{"compound": "Ba2VS3F2", "space_group": "#62", "system": "T/K = 300", "method": "r2SCAN meta-GGA", "cubic forces at classical thermal displacements percent of harmonic": 20, "four phonon percent of heat carrying phonons scattering": 6, "tunnelling percent of conductivity": 8}
{"compound": "NiCrO4", "space_group": "Cmcm", "system": "at 300 K", "method": "r2SCAN+U", "cubic forces at classical thermal displacements percent of harmonic": 14, "four phonon percent of heat carrying phonons scattering": 5, "tunnelling percent of conductivity": 2}
{"compound": "monoclinic AlNbO4", "space_group": "C2/m", "system": "at 300 K", "method": "r2SCAN meta-GGA", "cubic forces at classical thermal displacements percent of harmonic": 12, "four phonon percent of heat carrying phonons scattering": 3, "tunnelling percent of conductivity": 2}
{"compound": "SrPdO3", "space_group": "Cmcm", "system": "at 600 K", "method": "r2SCAN meta-GGA", "cubic forces at classical thermal displacements percent of harmonic": 20, "four phonon percent of heat carrying phonons scattering": 9, "tunnelling percent of conductivity": 3}
{"compound": "Cu2HgIn2S5", "space_group": "#8", "system": "T/K = 300", "method": "r2SCAN meta-GGA", "cubic forces at classical thermal displacements percent of harmonic": 23, "four phonon percent of heat carrying phonons scattering": 31, "tunnelling percent of conductivity": 8}
{"compound": "SrCa2Bi2", "space_group": "#164", "system": "T/K = 600", "method": "r2SCAN+rVV10", "cubic forces at classical thermal displacements percent of harmonic": 28, "four phonon percent of heat carrying phonons scattering": 13, "tunnelling percent of conductivity": 5}
{"compound": "gallium sesquioxide (Ga2O3)", "space_group": "#60", "system": "T/K = 600", "method": "r2SCAN meta-GGA", "cubic forces at classical thermal displacements percent of harmonic": 19, "four phonon percent of heat carrying phonons scattering": 9, "tunnelling percent of conductivity": 20}
{"compound": "La2Te4SeS", "space_group": "#38", "system": "T/K = 300", "method": "r2SCAN+rVV10", "cubic forces at classical thermal displacements percent of harmonic": 18, "four phonon percent of heat carrying phonons scattering": 11, "tunnelling percent of conductivity": 4}
{"compound": "PbSnTe2", "space_group": "#160", "system": "T/K = 300", "method": "r2SCAN+rVV10", "cubic forces at classical thermal displacements percent of harmonic": 25, "four phonon percent of heat carrying phonons scattering": 13, "tunnelling percent of conductivity": 7}
{"compound": "PbFCl-type terbium oxide chloride", "system": "T/K = 300", "method": "r2SCAN meta-GGA", "cubic forces at classical thermal displacements percent of harmonic": 13, "four phonon percent of heat carrying phonons scattering": 10, "tunnelling percent of conductivity": 3}
{"compound": "Sr4Mn3O8Cl2", "space_group": "#139", "system": "T/K = 600", "method": "r2SCAN+U+rVV10", "cubic forces at classical thermal displacements percent of harmonic": 22, "four phonon percent of heat carrying phonons scattering": 15, "tunnelling percent of conductivity": 23}
{"compound": "HfZr2Ni4Bi2Sb2", "space_group": "#121", "system": "T/K = 300", "method": "r2SCAN meta-GGA", "cubic forces at classical thermal displacements percent of harmonic": 14, "four phonon percent of heat carrying phonons scattering": 3, "tunnelling percent of conductivity": 2}
{"compound": "InGa2Sb3", "space_group": "#9", "system": "T/K = 600", "method": "r2SCAN+rVV10", "cubic forces at classical thermal displacements percent of harmonic": 25, "four phonon percent of heat carrying phonons scattering": 23, "tunnelling percent of conductivity": 3}
{"compound": "La2NiPtO6", "space_group": "#14", "system": "T/K = 600", "method": "r2SCAN+U", "cubic forces at classical thermal displacements percent of harmonic": 24, "four phonon percent of heat carrying phonons scattering": 11, "tunnelling percent of conductivity": 20}
{"compound": "LaInS3", "space_group": "#62", "system": "T/K = 600", "method": "r2SCAN meta-GGA", "cubic forces at classical thermal displacements percent of harmonic": 25, "four phonon percent of heat carrying phonons scattering": 10, "tunnelling percent of conductivity": 32}
{"compound": "Cu6WSiS8", "space_group": "P63mc", "system": "at 600 K", "method": "r2SCAN meta-GGA", "cubic forces at classical thermal displacements percent of harmonic": 28, "four phonon percent of heat carrying phonons scattering": 20, "tunnelling percent of conductivity": 6}
{"compound": "FeAl(BO3)2", "space_group": "R-3", "system": "at 600 K", "method": "r2SCAN+U", "cubic forces at classical thermal displacements percent of harmonic": 17, "four phonon percent of heat carrying phonons scattering": 7, "tunnelling percent of conductivity": 6}
{"compound": "CsAs3O8", "space_group": "#15", "system": "T/K = 600", "method": "r2SCAN meta-GGA", "cubic forces at classical thermal displacements percent of harmonic": 18, "four phonon percent of heat carrying phonons scattering": 21, "tunnelling percent of conductivity": 32}
{"compound": "Mg(VO)2(PO4)2", "space_group": "#12", "system": "T/K = 300", "method": "r2SCAN+U", "cubic forces at classical thermal displacements percent of harmonic": 13, "four phonon percent of heat carrying phonons scattering": 13, "tunnelling percent of conductivity": 4}
{"compound": "Sr2ScAlO5", "space_group": "Ima2", "system": "at 300 K", "method": "r2SCAN meta-GGA", "cubic forces at classical thermal displacements percent of harmonic": 15, "four phonon percent of heat carrying phonons scattering": 14, "tunnelling percent of conductivity": 22}
{"compound": "RbZn4As3", "space_group": "P4/mmm", "system": "at 300 K", "method": "r2SCAN meta-GGA", "cubic forces at classical thermal displacements percent of harmonic": 27, "four phonon percent of heat carrying phonons scattering": 17, "tunnelling percent of conductivity": 11}
{"compound": "TiO2-II", "space_group": "Pbcn", "system": "at 600 K", "method": "r2SCAN meta-GGA", "cubic forces at classical thermal displacements percent of harmonic": 20, "four phonon percent of heat carrying phonons scattering": 13, "tunnelling percent of conductivity": 27}
{"compound": "Sr2LaIrO6", "space_group": "#148", "system": "T/K = 300", "method": "r2SCAN meta-GGA", "cubic forces at classical thermal displacements percent of harmonic": 16, "four phonon percent of heat carrying phonons scattering": 17, "tunnelling percent of conductivity": 20}
{"compound": "MgHgCd2Se4", "space_group": "#121", "system": "T/K = 300", "method": "r2SCAN+rVV10", "cubic forces at classical thermal displacements percent of harmonic": 25, "four phonon percent of heat carrying phonons scattering": 37, "tunnelling percent of conductivity": 8}
{"compound": "BaSm2PdO5", "space_group": "P4/mbm", "system": "at 300 K", "method": "r2SCAN meta-GGA", "cubic forces at classical thermal displacements percent of harmonic": 15, "four phonon percent of heat carrying phonons scattering": 10, "tunnelling percent of conductivity": 13}
{"compound": "ZnNiO2", "space_group": "#166", "system": "T/K = 300", "method": "r2SCAN+U", "cubic forces at classical thermal displacements percent of harmonic": 19, "four phonon percent of heat carrying phonons scattering": 11, "tunnelling percent of conductivity": 3}
{"compound": "Sr2CaAlO4F", "space_group": "#69", "system": "T/K = 300", "method": "r2SCAN meta-GGA", "cubic forces at classical thermal displacements percent of harmonic": 15, "four phonon percent of heat carrying phonons scattering": 18, "tunnelling percent of conductivity": 26}
{"compound": "Y3NiAlS7", "space_group": "#173", "system": "T/K = 300", "method": "r2SCAN meta-GGA", "cubic forces at classical thermal displacements percent of harmonic": 18, "four phonon percent of heat carrying phonons scattering": 4, "tunnelling percent of conductivity": 13}
{"compound": "La3ONS2", "space_group": "#12", "system": "T/K = 600", "method": "r2SCAN meta-GGA", "cubic forces at classical thermal displacements percent of harmonic": 21, "four phonon percent of heat carrying phonons scattering": 11, "tunnelling percent of conductivity": 11}
{"compound": "ScAlCO", "space_group": "#186", "system": "T/K = 600", "method": "r2SCAN meta-GGA", "cubic forces at classical thermal displacements percent of harmonic": 19, "four phonon percent of heat carrying phonons scattering": 7, "tunnelling percent of conductivity": 3}
{"compound": "DyMoO4F", "space_group": "#14", "system": "T/K = 300", "method": "r2SCAN meta-GGA", "cubic forces at classical thermal displacements percent of harmonic": 14, "four phonon percent of heat carrying phonons scattering": 17, "tunnelling percent of conductivity": 14}
{"compound": "Na2CuScF7", "space_group": "#62", "system": "T/K = 300", "method": "r2SCAN meta-GGA", "cubic forces at classical thermal displacements percent of harmonic": 21, "four phonon percent of heat carrying phonons scattering": 13, "tunnelling percent of conductivity": 56}